Calculated properties

monoclinic La4CoZn2 [P2_1/m, no. 11] | r2SCAN | ρλ figure of merit along the worst transport axis: 35.2 ×10⁻¹⁶ Ω m²